{"compound": "AlMo4S8", "space_group": "F-43m", "method": "r2SCAN meta-GGA", "formation energy per atom [eV per atom]": -1.00}
{"compound": "CH3NH3AsO2·H2O", "space_group": "No. 4", "system": "(001) slab, outermost layer H, subsurface 2 H (out of 3 H) and C and, on the other side, outermost layer H (out of 3 H), subsurface O", "method": "r2SCAN+rVV10", "mean specific surface energy [J/m²]": 0.22, "directionally averaged mean tensile surface stress f [N/m]": 0.0}